Computed values

Crystal  Symmetry  Case  Theory  Remark  Result
Li<sub>5</sub>Sc<sub>2</sub>Ti<sub>6</sub>C<sub>3</sub>  R-3m  -  r²SCAN  the magnetic order is undecided  maximum on-site magnetic moment 0.14 Bohr magnetons; magnetisation μ<sub>0M</sub> 0.04 T; spin polarization ratio at the Fermi energy (absolute value) 8 %
BiAsTe<sub>3</sub>  P2<sub>1</sub>/m  -  r2SCAN + spin-orbit coupling  The undoped crystal's own electrons and holes change the coefficient by 10 μV/K or more up to 10¹⁸ per cm³ at 300 K, up to 10²⁰ at 600 K and up to 10²⁰ at 900 K, and the second set's often at heavier doping and lower temperature too. Those values, of which some even have their sign reversed, hang on the gap, and on giving electrons and holes the same relaxation time. r2SCAN usually makes a gap too narrow. HSE06 gives these bands a gap of 0.40 eV  Seebeck coeff. (intrinsic, 3rd most conductive direction, 300 K) -249 uV/K; Seebeck coeff. (intrinsic, 3rd most conductive direction, 600 K) -26 uV/K; Seebeck coeff. (intrinsic, 3rd most conductive direction, 900 K) 20 uV/K
F-43m InP(110) deposited on Fm-3m BaTe(100)  -  -  r2SCAN+rVV10  -  ideal work of separation (W<sub>sep</sub>) 0.373 J/m²; minimum interfacial distance 3.03 Å; interface dipole potential 0.986 eV
C<sub>2</sub>H<sub>6</sub>O<sub>6</sub>P<sub>2</sub>Pu  P2<sub>1</sub>/c  -  r2SCAN+rVV10  -  local magnetic moment on Pu 3.54 Bohr magnetons
Sc<sub>2</sub>Pt<sub>3</sub>In  P-3m1  -  r²SCAN  -  electronic density of states N(E<sub>F</sub>) with SO coupling 0.47 per eV per atom
Au<sub>7</sub>Ga<sub>5</sub>  P-1  -  r²SCAN  -  interband contribution to ε<sub>2</sub> at 3 eV 12; interband contribution to ε<sub>2</sub> at 5 eV 5.2
SrGeRuO5  C2/c  at 300 K  r²SCAN  -  cubic force at classical thermal amplitudes (% of harmonic) 16; Γ<sub>4ph</sub> as a percentage of Γ<sub>total</sub> for heat-carrying phonons 8; percentage of κ<sub>lat</sub> carried by phonon coherences 7
HfZrO4  Pc  Al on Zr's site next to Si on Hf's site, an ordered alloy  HSE  -  ε(-/0) − E<sub>v</sub> 1.12 eV; E<sub>c</sub> − ε(-/0) 4.46 eV
CsICl<sub>6</sub>  R-3m  neutral Li interstitial, supercell of 32 atoms  DD-RSH-CAM  doubtful: the cell's symmetry or starting geometry may have kept it from a lower structure  calculated widest gap in the density of states around E<sub>F</sub> 1.529 eV; net spin magnetisation per cell 1 Bohr magnetons; maximum local spin moment 0.418 Bohr magnetons
Li<sub>2</sub>In<sub>2</sub>Se<sub>3</sub>Te  C2  -  r2SCAN+D3(BJ)-ATM  without LO-TO splitting  ω<sub>max</sub>(Γ) 351 cm⁻¹
Ti<sub>4</sub>PbSb  P-6m2  -  mBEEF  -  electronic density of states near the Fermi level (within about 0.2 eV) 1.053 states/eV per atom
VTcSe4  Cm  -  r2SCAN+rVV10  -  colour parameter L* 69; a* value -2; colour coordinate b* -4; colour coordinate C* (CIELAB) 5
SrLaMnFeO<sub>6</sub>  Cm  -  r2SCAN+U  -  electron effective mass m<sub>e</sub>* along the b direction 0.91 m_0; m<sub>e</sub>* at 4° from c 1.0 m_0; effective mass of electrons at an angle of 4° to the normal of the (100) plane 1.2 m_0
MgBeTe<sub>2</sub>  I-42d  -  r2SCANh  -  static k value 8
Ba<sub>2</sub>MnTeO<sub>6</sub>  Fm-3m  -  r2SCAN+U  -  bulk-to-shear modulus ratio 1.84; longitudinal sound velocity v<sub>L</sub> 5.79 km s⁻¹; v<sub>t</sub> 3.25 km s⁻¹; average acoustic velocity 3.62 km s⁻¹; T<sub>D</sub> 447 K; glass limit of κ<sub>lat</sub> 1.2 W/m·K
Co<sub>2</sub>AsTe<sub>2</sub>  P6<sub>3</sub>/mmc  freestanding sheet, 4L  HSE03  -  electronic density of states near the Fermi level (within about 0.2 eV) 0.210 states/eV per atom